DFT-r2SCAN predicts that AuGeP (C2) (remark: signs depend on the cell's orientation) has a Pockels coefficient (r32) of 2.70 pm/V, a Pockels coefficient (r43) of 2.54 pm/V, a Pockels coefficient (r12) of -2.01 pm/V, a Pockels coefficient (r22) of -1.13 pm/V, a Pockels coefficient (r61) of -0.96 pm/V and a Pockels coefficient (r63) of 0.54 pm/V.
r2SCAN and r2SCAN+rVV10 gives Zn3Al2Te6 (R3) (remark: signs depend on the cell's orientation) a Pockels coefficient (r33) of -3.88 pm/V, a Pockels coefficient (r51) of 1.53 pm/V, a Pockels coefficient (r13) of 1.44 pm/V, a Pockels coefficient (r11) of 0.48 pm/V, a Pockels coefficient (r41) of 0.15 pm/V and a Pockels coefficient (r22) of -0.05 pm/V.
DFT-r2SCAN gives Y3GaS6 (Cmc21) (remark: signs depend on the cell's orientation) a Pockels coefficient (r33) of 2.46 pm/V, a Pockels coefficient (r23) of -1.73 pm/V, a Pockels coefficient (r42) of -1.30 pm/V, a Pockels coefficient (r13) of -1.03 pm/V and a Pockels coefficient (r51) of -0.90 pm/V.
DFT-r2SCAN predicts that gamma-barium aluminum pentafluoride (remark: signs depend on the cell's orientation) has a Pockels coefficient (r12) of 1.86 pm/V, a Pockels coefficient (r61) of 1.43 pm/V, a Pockels coefficient (r32) of -0.88 pm/V, a Pockels coefficient (r22) of -0.32 pm/V, a Pockels coefficient (r43) of 0.13 pm/V and a Pockels coefficient (r63) of 0.07 pm/V.
r2SCAN and r2SCAN+rVV10 predicts that TeSe4 (Cc) (remark: signs depend on the cell's orientation) has a Pockels coefficient (r21) of -4.66 pm/V, a Pockels coefficient (r51) of -4.60 pm/V, a Pockels coefficient (r23) of 3.96 pm/V and a Pockels coefficient (r42) of 3.15 pm/V.
r2SCAN and r2SCAN+rVV10 gives BaP (P-62m) (remark: signs depend on the cell's orientation) a Pockels coefficient (r11) of -0.27 pm/V.
DFT-r2SCAN predicts that CsTaB2O6 (Pmn21) (remark: signs depend on the cell's orientation) has a Pockels coefficient (r33) of -1.97 pm/V, a Pockels coefficient (r13) of 1.19 pm/V, a Pockels coefficient (r51) of -0.92 pm/V, a Pockels coefficient (r42) of 0.61 pm/V and a Pockels coefficient (r23) of 0.27 pm/V.
r2SCAN and r2SCAN+rVV10 gives K3AsS3 (potassium thioarsenite) (P213) (remark: signs depend on the cell's orientation) a Pockels coefficient (r41) of 0.52 pm/V.